Calculated properties

Compound & Space group & System & Theory & Remark & CBM effective mass [m₀] \\
\hline
triclinic PtSe$_{2}$Cl$_{6}$ & #2 & - & rVV10 & - & 0.59 \\
orthorhombic ordered In$_{0.2}$Al$_{0.8}$N & #44 & - & HSE06 hybrid DFT & - & 0.30 \\
monoclinic La$_{2}$ScTiO$_{6}$ & #14 & - & r2SCAN+U & - & 1.40 \\
rhombohedral Be$_{3}$Cd$_{2}$Zn$_{2}$Te$_{7}$ & #160 & - & DFT (PBEsol) & - & 0.13 \\
Cl2 Cu1 F1 Tl1 & I4/mcm & - & r2SCAN meta-GGA & - & 3.00 \\
monoclinic Al$_{4}$AsP$_{3}$S$_{8}$Se$_{8}$ & #5 & - & r2SCAN meta-GGA & - & 0.86 \\
orthorhombic Sn$_{2}$InSbSe$_{5}$ & #36 & - & DFT-LDA & - & 0.26 \\
rhombohedral Y$_{3}$ScO$_{6}$ & #146 & [0001] axis strained by +1.6%, remaining dimensions unchanged & DFT (PBEsol) & doubtful & 1.69 \\
monoclinic Fe$_{2}$SnCl$_{6}$ & #12 & - & r2SCAN+U & - & 11.00 \\
orthorhombic Cu$_{2}$OF$_{2}$ & #70 & - & r2SCAN meta-GGA & - & 14.00 \\
tetragonal Na$_{6}$CuCl$_{8}$ & #139 & - & r2SCAN meta-GGA & - & 14.00 \\
cubic BaY$_{2}$O$_{4}$ & #227 & - & DFT (PBEsol) & - & 0.45 \\
monoclinic Gd$_{3}$BiO$_{3}$ & #12 & - & r2SCAN meta-GGA & - & 2.60 \\
GaAl3As2PSb & Cm & - & DFT-LDA & - & 0.15 \\
rhombohedral ZnH$_{12}$TeO$_{9}$ & #146 & at a pressure of 3 GPa & TPSS & - & 1.71 \\
NpTeI & Pmmn & - & r2SCAN+rVV10 & - & 3.50 \\